DFT results

1. GeTc2O6 (P-31m), (10-12) surface plane: r²SCAN γ_surf 1.25 J/m2
2. TaSeS (C2), (001) surface plane: r2SCAN+rVV10 γ_surf 0.15 J/m2
3. Ag3Al5 (Cm), (010) surface plane, thickness t = 7.3 Å: EAM (force field) γ_surf 1.09 J/m2
4. In4GeSb2Te (I-42m), (101) surface plane, half a layer of Te termination above In: r2SCAN+rVV10 γ_surf 0.62 J/m2
5. LaPd4In2 (I4/mmm), (001) surface plane, half a layer of In termination above LaPd4: r²SCAN γ_surf 1.15 J/m2
6. Rb2NdP5O15 (Cc), (11-1) surface plane: r²SCAN γ_surf 0.60 J/m2
7. Mn2B5 (P63/mmc), (20-21) surface plane, spin polarization neglected: GGA-PBEsol γ_surf 3.49 J/m2
8. Fe7Al3 (C2/m), (010) surface plane: r²SCAN γ_surf 2.18 J/m2
9. Ag3SbSe4 (I-42m), (001) surface plane: r2SCAN+rVV10 γ_surf 0.31 J/m2